DFT results

| crystal | symmetry | theory | largest atomic magnetic moment [μ_B] | spontaneous magnetization [T] | absolute value of the spin polarization at E$_F$ [%] | energy change from FM to the most stable non-FM ordering [meV per magnetic atom] |
|---|---|---|---|---|---|---|
| Fe2BeSi | Fm-3m | GGA-PBE | 0.59 | 0.34 | 59 | 15 |